First-principles data

[r²SCAN] Tl3V5O14 (space group P31m): elastic tensor component C11 = 139 GPa, elastic tensor component C12 = 74.9 GPa, elastic tensor component C13 = 25.5 GPa, elastic tensor component C33 = 26.1 GPa, elastic tensor component C44 = 16.0 GPa, elastic tensor component C15 = 0.7 GPa